Calculations on Bi on the Hg site in tetragonal K2HgSnSe4 (potassium mercury tin selenide) (I-42m) (1 in 4) with r2SCAN+D3(BJ) yield an energy of substitution of 1.0 eV. With r2SCAN+rVV10, we obtain for B on the Si site (next to 3 Ge and 1 Sn) in rhombohedral Si2GeSn (R-3m) (1 in 16) an energy of substitution of 1.2 eV.